Simulation summary

Compound; Space group; Theory; Result
BiSeCl; Cmc21; r2SCAN+D3(BJ)-ATM; cell volume V (12 atoms) 360.1 Å³
Cs₃FTe; Pm3̄m, no. 221; GGA-PBE; unit-cell volume (5 atoms) 207.1 Å³
Na₂Fe(SO₄)₂·2H₂O; P1̄, no. 2; r²SCAN; volume of the unit cell (19 atoms) 193.4 Å³
C18H12As4; P-1; r2SCAN+D3(BJ); volume of the unit cell (Z = 1) 446.1 Å³